Simulation summary

| compound | space group | case | theory | result | measured |
|---|---|---|---|---|---|
| LaS(100) (Fm-3m) on a Rh<sub>2</sub>S<sub>3</sub>(100) (Pbcn) substrate | - | - | r2SCAN+rVV10 | shortest distance across 2.78 Å; interface dipole -3.07 eV | - |
| Hf6FeZn5 | Immm | - | r²SCAN | electrons per atom (filled shells, Hf 5d) 3.5; band centre from the Fermi level (filled shells, Hf 5d) -2.08 eV; electrons per atom (filled shells, Fe 3d) 6.8; band centre from the Fermi level (filled shells, Fe 3d) -1.93 eV; electrons per atom (filled shells, Zn 3d) 9.9; band centre from the Fermi level (filled shells, Zn 3d) -7.47 eV | - |
| Hf(10-12) surface | P6<sub>3</sub>/mmc | outermost layer Hf, subsurface 2 Hf | r²SCAN | outer atoms move out from slab middle (Hf) -0.10 Å | - |
| Kr | Fm-3m | - | HSE06+BSE | binding energy of the lowest direct exciton 2.082 eV; energy of the lowest bright exciton 6.560 eV; refractive index at 589 nm with excitons 1.468 | Kr (solid, Fm-3m): exciton binding energy = 1.53 eV (depends on the exciton model applied), refractive index = 1.346 (at 546.1 nm, solid at the triple point) |